Calculations on LiCrAmF6 (space group P21/c) with r2SCAN+U yield a V/N of 13.1 A^3/atom.
Calculations on tetragonal MnIr₈ (space group I4/mmm) with r²SCAN yield a magnetic moment of 0.13 μB/atom.
Calculations on monoclinic EuO₂ (space group C2/m) with r2SCAN shifted to the HSE06 gap yield an index of refraction for b-polarized light (589 nm) of 2.03, a refractive index for 589 nm light polarised parallel to the c-axis of 2.12 and an index of refraction for 589 nm light polarized perpendicular to the bc-plane of 2.16.
With r²SCAN, we obtain for monoclinic CuAu₄Ge (space group C2/m) a Re(ε) at 633 nm of -12 and an ε2 at 633 nm of 20.
Calculations on A15 Zr₃Sn (space group Pm3̄n) with r²SCAN yield a Zr-4d N(EF) per eV per Zr atom of 1.11, a Sn-5s N(EF) per eV per Sn atom of 0.028 and a Sn-5p N(EF) per eV per Sn atom of 0.28.
With r2SCAN+SOC, we obtain for electrons in SrCaGaGeN (space group P21/m) (remark: The undoped crystal's own electrons and holes change the coefficient by 10 μV/K or more up to 10¹⁸ per cm³ at 300 K, up to 10²⁰ at 600 K and up to 10²⁰ at 900 K, and the second set's often at heavier doping and lower temperature too. Those values, of which some even have their sign reversed, hang on the gap, and on giving electrons and holes the same relaxation time. r2SCAN usually makes a gap too narrow. HSE06 gives these bands a gap of 0.49 eV) a Seebeck coefficient S at room temperature and doping concentration 1e+18 cm⁻³ of -155 μV/K, a Seebeck coefficient S at room temperature and doping concentration 1e+19 cm⁻³ of -354 μV/K, a Seebeck coefficient S at room temperature and doping concentration 1e+20 cm⁻³ of -171 μV/K and a Seebeck coefficient S at room temperature and doping concentration 1e+21 cm⁻³ of -43 μV/K.
With MACE-MPA-0 (machine-learned potential), we obtain for orthorhombic In₃Ga₃As₂Sb₄ (space group C222) (SL with (m, n) = (1, 1)) a G_VRH of 17.03 GPa, a Hill-averaged Young's modulus of 45.83 GPa, a Voigt-Reuss-Hill Poisson ratio ν_VRH of 0.345, an aggregate compressional wave velocity VP of 3.277 km s⁻¹, an isotropic aggregate VS of 1.592 km s⁻¹ and a Debye temperature ΘD from the average sound velocity of 183.3 K.
With r²SCAN, we obtain for tetragonal Ti₄Pt₅Al (space group P4/mmm) a magnetic moment of 0.00 μB/atom.
With r2SCAN and r2SCAN+rVV10, we obtain for rhombohedral GaGeSe (space group R3̄m) a maximum polar-mode LO frequency ωLO of 286 cm-1.
Calculations on hexagonal Cu₃Al₅ (space group P6̄m2) with WC yield a mean density of states in a window of roughly ±0.2 eV centred on EF of 0.269 states/eV per atom.
With HSE06+SOC, we obtain for orthorhombic In₂Te₂S (space group Imm2) a Seebeck coefficient S of the undoped material at 900 K of -540 μV/K.
Calculations on monoclinic Ta₄C₃ (space group C2/m) with r²SCAN yield a single-crystal elastic constant C11 of 510 GPa, a single-crystal elastic constant C12 of 178 GPa, a single-crystal elastic constant C13 of 194 GPa, a single-crystal elastic constant C22 of 524 GPa, a single-crystal elastic constant C23 of 168 GPa and a single-crystal elastic constant C33 of 520 GPa.
With r2SCAN+rVV10 shifted to the HSE06 gap, we obtain for orthorhombic CsNaPtSb₂ (space group Cmcm) a calculated E_onset − Eg of 0.44 eV, an E_onset (direct absorption, α = 10/μm) of 1.58 eV, a coefficient of direct absorption for 589 nm light of 48 per μm and a η_max of an ideal 0.5 μm thick solar cell (direct transitions only) of 21.9 %.
Calculations on tetragonal Pb₃HgSe₄ (space group P4/mmm) with PBEsol yield a calculated electronic band gap of 0.00 eV.
With r2SCAN+rVV10, we obtain for tetragonal CdMgSn (space group P4/nmm) a mean density of states in a window of roughly ±0.4 eV centred on EF of 0.354 states/eV per atom and a maximum zone-centre phonon frequency ω_max of the modelled cell of 248.4 cm-1.
Calculations on Ga2Al4N5As (space group Cm) with r²SCAN yield a theoretical density of 4.432 g/cm^3, a mean distance to the closest neighbouring atom of 1.955 Å, a length of lattice vector a of 10.85 Å, a b-axis length of 3.270 Å, a length of lattice vector c of 9.108 Å and a conventional-cell β of 114.5 deg.